First-principles data

cubic perovskite RbMgH3; LDA; conventional cell volume: 64.40 Å³; number of formula units Z: 1; volume per atom: 12.88 Å³
Hf5TiTe6 [P-62m]; r²SCAN; unit cell volume (12 atoms): 277.7 Å³; volume per atom: 23.14 Å³
ordered Zn0.75Hg0.25S0.75Te0.125Se0.125 [Imm2]; HSE; unit-cell volume (32 atoms): 730.8 Å³
RbAcMo2O8 [P4/nnc]; r²SCAN; cell volume V: 412.1 Å³; number of formula units Z: 2